Simulation summary

Compound	Space group	Case	measured	Functional	Remark	Result
Cr2Cs3I3Br6	R3m, No. 160	-	-	GGA-PBE	-	calculated energy gap 1.42 eV
PbBiF6	Fm-3m	-	-	r²SCAN	-	volumetric mass density 4.85 g cm⁻³; decomposition energy ΔEd (compound minus competing phases) 127 meV per atom; cohesive energy of the solid 3.63 eV atom⁻¹; DOS at EF 0.17 per eV per atom
SrMgZnN2	P-3m1	-	-	HSEsol	-	enthalpy of formation -0.62 eV atom⁻¹
IrRhBa2N2	I4/mmm, No. 139	-	-	r2SCAN+rVV10	-	volumetric mass density 7.82 g cm⁻³; decomposition energy ΔEd (compound minus competing phases) -56 meV per atom; cohesive energy of the solid 5.27 eV atom⁻¹
Fe3Br5F2	P2/m, No. 10	-	-	r2SCAN+U+rVV10	-	largest atomic magnetic moment 3.95 Bohr magnetons; saturation magnetic polarisation Js 0.00 T; energy of the lowest non-ferromagnetic order relative to the ferromagnetic state -20 meV per magnetic atom
AlCe2B9	Cmmm, No. 65	-	-	GGA-PBEsol	-	4f hybridization strength averaged over the 3 eV below the Fermi level 89 meV
IrBaP	P2_13, No. 198	-	-	r2SCAN+rVV10	-	net magnetization 0.00 μB/atom
IrUGe	Pnma, No. 62	-	-	r²SCAN	-	volume 19.0 Å³ per atom
BaCN2	R3m, No. 160	-	-	r²SCAN	with a line 90% as strong at 205 cm⁻¹	Raman shift of the strongest line from 120 to 400 cm⁻¹ 137 cm⁻¹
Cd(OH)2	Cm	-	density = 4.908 g/cm³ (γ, monoclinic Im, powder, X-ray density)	r2SCAN+rVV10	-	volumetric mass density 4.96 g cm⁻³; decomposition energy ΔEd (compound minus competing phases) -24 meV per atom; cohesive energy of the solid 3.53 eV atom⁻¹
HfInBr3F2	Cm, No. 8	-	-	HSE	-	calculated energy gap 3.40 eV
Al2Cu2Ca	I4/mmm, No. 139	-	-	r²SCAN	-	solar absorptance of a flat surface 27 %; plasmonic quality factor −ε1/ε2 at 555 nm 1.03; reflectance R at λ = 555 nm 69 %; visible light transmittance of a film 10 nm thick 32 %; reflectance contrast between polarisations at 555 nm 10 points; Ep,mid/Ep,max of the three principal plasma energies 1
BiRb3O4	Pmn2_1, No. 31	-	-	r2SCAN+rVV10	-	volume 25.2 Å³ per atom
PdPtS4	P2/m, No. 10	sheet, layer count 1	-	PBE+D3(BJ)	-	surface electron affinity (EA) 5.13 eV
Rh6CrV	Fm-3m, No. 225	u: 5.2, double counting: fixed, kelvin: 600	-	PBEsol+DMFT at 600 K with U = 5.2 eV and a fixed double counting, paramagnetic	-	calculated paramagnetic-phase band gap from dynamical mean-field theory 0.0 eV; DFT+DMFT mass enhancement factor 2.4; Sommerfeld coefficient γ per formula unit from DMFT 50.1 mJ/(mol K²); max. long-lived local moment mz (DMFT, PM phase) 2.0 Bohr magnetons; largest equal-time local moment along one axis in DMFT 2.83 Bohr magnetons
RbGeBr3	P213	-	-	r2SCAN+rVV10	-	enthalpy of formation -1.14 eV atom⁻¹
CsK	Pm-3m	-3% biaxial strain in the (001) plane, other dimensions held	-	GGA-PBEsol	-	wavenumber of the lowest-lying optical phonon at the Brillouin zone centre (negative if imaginary) 58.20 cm⁻¹
Be2C	Fm-3m	+1.5% biaxial strain in the (001) plane	-	GGA-PBEsol	-	calculated energy gap 0.83 eV
LiSr2AgSb2	P-6m2	-	-	r2SCAN+rVV10	-	electron effective mass 0.33 m_e
NaAuTe	P63/mmc	(11-20) surface, 7.1 Å film	-	MS2	-	surface ionisation energy 5.25 eV
IrCo3N	Pm-3m, No. 221	-	-	r²SCAN	-	largest atomic magnetic moment 1.74 Bohr magnetons; saturation magnetic polarisation Js 1.41 T; absolute value of the spin polarization at EF 81 %; energy of the lowest non-ferromagnetic order relative to the ferromagnetic state 67 meV per magnetic atom
ZnNa6Ge2	C2/m, No. 12	-	-	r²SCAN	-	enthalpy of formation -0.15 eV atom⁻¹
Mn2CuF6	Cmmm, No. 65	double counting: following, kelvin: 600	-	PBEsol+DMFT at 600 K	-	minimum of the magnetic-ion character at the VBM and at the CBM (DMFT, 0 if gapless or if the gap is set by a wide band) 3 %
MoTi3Y2O12	P-1, No. 2	-	-	HSE	-	calculated direct band gap 3.55 eV